According to r2SCAN meta-GGA, a randomly mixed alloy of Sc$_{0.969}$Al$_{0.031}$N in Fm-3m, no. 225 has an enthalpy of mixing of 15.0 meV/atom, an alloy interaction parameter of 1.006 eV per shared site, a density ρ of 4.30 g/cm³ and an excess volume relative to Vegard's law of 0.2 %.
According to r2SCAN+rVV10, a randomly mixed alloy of Hf$_{0.762}$Pt$_{0.238}$Se$_2$ in P-3m1, no. 164 has an enthalpy of mixing of 46.9 meV/atom, an alloy interaction parameter of 0.775 eV per shared site, a net spin magnetic moment per atom of 0.00 Bohr magnetons per atom, a density ρ of 7.67 g/cm³ and an excess volume relative to Vegard's law of 1.4 %.
At the r2SCAN meta-GGA level, a randomly mixed alloy of Hf$_{0.75}$Mn$_{0.25}$B$_2$ in P6/mmm, no. 191 shows an enthalpy of mixing of 64.9 meV/atom, an alloy interaction parameter of 1.039 eV per shared site, a density ρ of 9.75 g/cm³ and an excess volume relative to Vegard's law of 2.6 %.
According to r2SCAN meta-GGA, a randomly mixed alloy of La$_{0.75}$Y$_{0.25}$VO$_4$ in I4$_1$/amd, no. 141 has an enthalpy of mixing of 6.6 meV/atom, an alloy interaction parameter of 0.211 eV per shared site, a density ρ of 4.54 g/cm³ and an excess volume relative to Vegard's law of 0.1 %.
According to r2SCAN+U, a random alloy of La2NiPt0.25Ti0.75O6 in P21/c has an enthalpy of mixing of -0.2 meV/atom, an alloy interaction parameter of -0.009 eV per shared site, a net spin magnetic moment per atom of 0.00 Bohr magnetons per atom, a density ρ of 7.01 g/cm³ and an excess volume relative to Vegard's law of 0.0 %.
At the r2SCAN+U level, a randomly mixed alloy of Ni$_{0.125}$Cu$_{0.875}$WO$_4$ in P2/c, no. 13 (remark: The cell didn't keep the structure that is given, since it was strained by 6%, so its values are those of a distorted form) shows an enthalpy of mixing of 5.0 meV/atom, an alloy interaction parameter of 0.275 eV per shared site and a density ρ of 7.81 g/cm³.
According to r2SCAN+rVV10, a randomly mixed alloy of AlSb$_{0.891}$As$_{0.109}$ in F-43m, no. 216 has an enthalpy of mixing of 10.0 meV/atom, an alloy interaction parameter of 0.206 eV per shared site, a density ρ of 4.20 g/cm³ and an excess volume relative to Vegard's law of -0.1 %.
According to r2SCAN meta-GGA, a randomly mixed alloy of RuSi$_{0.5}$Ge$_{0.5}$ in P2$_1$3, no. 198 has an enthalpy of mixing of 12.4 meV/atom, an alloy interaction parameter of 0.099 eV per shared site, a density ρ of 9.20 g/cm³ and an excess volume relative to Vegard's law of 0.1 %.